RPA, on RPBE's structures gives the (001) surface plane of molybdenum monocarbide in Immm (sites: 1) a H2O adsorption energy (RPA) of -0.08 eV, a NH3 adsorption energy (RPA) of -0.74 eV and a H2O adsorption energy minus NH3 adsorption energy in the random phase approximation of 0.66 eV.